Computed values

formula & space group & theory & unit-cell volume [Å³] & number of formula units Z & volume per atom [Å³] \\
\hline
AgCd2Te2I & Cmc2_1 & r²SCAN & 850.3 & 4 & 35.43 \\